DFT results

According to r2SCAN + SOC, hole-type charge carriers in Mg$_{2}$BaSi$_{2}$O$_{7}$ in No. 15 (remark: The holes are so heavy that they may hop rather than move in bands, which the calculation assumes) has a Seebeck coefficient at 600 K (doping 1e+18 per cm³) of 808 μV/K, a Seebeck coefficient at 600 K (doping 1e+19 per cm³) of 609 μV/K, a Seebeck coefficient at 600 K (doping 1e+20 per cm³) of 411 μV/K and a Seebeck coefficient at 600 K (doping 1e+21 per cm³) of 216 μV/K.
At the HSE06 + SOC level, hole-type charge carriers in SnAs$_{4}$Te$_{7}$ in No. 164 shows a Seebeck coefficient at 600 K (doping 1e+19 per cm³) of 146 μV/K and a Seebeck coefficient at 600 K (doping 1e+20 per cm³) of 185 μV/K.
According to r2SCAN + SOC, electron transport in Ta$_{2}$La$_{3}$N$_{5}$Se$_{2}$ in No. 139 (remark: The undoped crystal's own electrons and holes change the coefficient by 10 μV/K or more up to 10¹⁸ per cm³ at 600 K and up to 10¹⁹ at 900 K, and the second set's often at heavier doping and lower temperature too. Those values hang on the gap, and on giving electrons and holes the same relaxation time. r2SCAN usually makes a gap too narrow. HSE06 gives these bands a gap of 0.72 eV) has a Seebeck coefficient at 600 K (doping 1e+18 per cm³) of -232 μV/K, a Seebeck coefficient at 600 K (doping 1e+19 per cm³) of -243 μV/K, a Seebeck coefficient at 600 K (doping 1e+20 per cm³) of -79 μV/K and a Seebeck coefficient at 600 K (doping 1e+21 per cm³) of -65 μV/K.
According to r2SCAN + SOC, electrons in CaLaGaO4 in Pnma has a Seebeck coefficient at 600 K (doping 1e+18 per cm³) of -491 μV/K, a Seebeck coefficient at 600 K (doping 1e+19 per cm³) of -296 μV/K and a Seebeck coefficient at 600 K (doping 1e+20 per cm³) of -124 μV/K.
At the r2SCAN + SOC level, electron transport in strontium indate (SrIn$_{2}$O$_{4}$) in No. 62 shows a Seebeck coefficient at 600 K (doping 1e+18 per cm³) of -417 μV/K, a Seebeck coefficient at 600 K (doping 1e+19 per cm³) of -225 μV/K and a Seebeck coefficient at 600 K (doping 1e+20 per cm³) of -77 μV/K.
At the HSE06 + SOC level, hole-type charge carriers in Ga$_{4}$Se$_{3}$S in No. 186 shows a Seebeck coefficient at 600 K (doping 1e+18 per cm³) of 554 μV/K, a Seebeck coefficient at 600 K (doping 1e+19 per cm³) of 356 μV/K and a Seebeck coefficient at 600 K (doping 1e+20 per cm³) of 160 μV/K.
At the r2SCAN + SOC level, hole-type charge carriers in zinc blende beryllium sulfide shows a Seebeck coefficient at 600 K (doping 1e+18 per cm³) of 679 μV/K, a Seebeck coefficient at 600 K (doping 1e+19 per cm³) of 482 μV/K, a Seebeck coefficient at 600 K (doping 1e+20 per cm³) of 288 μV/K and a Seebeck coefficient at 600 K (doping 1e+21 per cm³) of 120 μV/K.
At the r2SCAN + SOC level, electron transport in BABF (BaAl(BO$_{3}$)F$_{2}$) in No. 176 shows a Seebeck coefficient at 600 K (doping 1e+18 per cm³) of -486 μV/K, a Seebeck coefficient at 600 K (doping 1e+19 per cm³) of -291 μV/K, a Seebeck coefficient at 600 K (doping 1e+20 per cm³) of -128 μV/K and a Seebeck coefficient at 600 K (doping 1e+21 per cm³) of -87 μV/K.
According to r2SCAN + SOC, electron transport in magnesium tantalate (MgTa$_{2}$O$_{6}$) in No. 60 has a Seebeck coefficient at 600 K (doping 1e+18 per cm³) of -785 μV/K, a Seebeck coefficient at 600 K (doping 1e+19 per cm³) of -587 μV/K, a Seebeck coefficient at 600 K (doping 1e+20 per cm³) of -389 μV/K and a Seebeck coefficient at 600 K (doping 1e+21 per cm³) of -194 μV/K.
At the r2SCAN + SOC level, electron transport in β-cesium lead bromide shows a Seebeck coefficient at 600 K (doping 1e+18 per cm³) of -391 μV/K, a Seebeck coefficient at 600 K (doping 1e+19 per cm³) of -205 μV/K and a Seebeck coefficient at 600 K (doping 1e+20 per cm³) of -77 μV/K.
At the r2SCAN + SOC level, hole-type charge carriers in CdCuAgSiSe$_{4}$ in No. 82 (remark: The undoped crystal's own electrons and holes change the coefficient by 10 μV/K or more up to 10¹⁸ per cm³ at 600 K and up to 10¹⁹ at 900 K, and the second set's often at heavier doping and lower temperature too. Those values, of which some even have their sign reversed, hang on the gap, and on giving electrons and holes the same relaxation time. r2SCAN usually makes a gap too narrow. HSE06 gives these bands a gap of 1.32 eV) shows a Seebeck coefficient at 600 K (doping 1e+18 per cm³) of 671 μV/K, a Seebeck coefficient at 600 K (doping 1e+19 per cm³) of 502 μV/K, a Seebeck coefficient at 600 K (doping 1e+20 per cm³) of 313 μV/K and a Seebeck coefficient at 600 K (doping 1e+21 per cm³) of 156 μV/K.
According to r2SCAN + SOC, electron transport in La$_{3}$YZr$_{4}$O$_{14}$ (lanthanum yttrium zirconium oxide) in No. 166 has a Seebeck coefficient at 600 K (doping 1e+18 per cm³) of -578 μV/K, a Seebeck coefficient at 600 K (doping 1e+19 per cm³) of -381 μV/K, a Seebeck coefficient at 600 K (doping 1e+20 per cm³) of -193 μV/K and a Seebeck coefficient at 600 K (doping 1e+21 per cm³) of -50 μV/K.